Calculated properties

C6H4N2O5 (P212121) was studied in r²SCAN+rVV10 shifted to the HSE06 gap, where its onset of direct absorption at 1 per μm equals 3.13 eV, its calculated onset above band gap equals 0.00 eV, its onset of direct absorption at 10 per μm equals 3.15 eV, its direct absorption at 589 nm equals 0.00 per μm and its efficiency of an ideal solar cell 0.5 μm thick by direct absorption equals 3.2 %.
C3H10BF4N (P21/m) was studied in r²SCAN+rVV10 shifted to the HSE06 gap, where its onset of direct absorption at 1 per μm equals 10.40 eV, its calculated onset above band gap equals 0.36 eV, its onset of direct absorption at 10 per μm equals 10.87 eV, its direct absorption at 589 nm equals 0.00 per μm and its efficiency of an ideal solar cell 0.5 μm thick by direct absorption equals 0.0 %.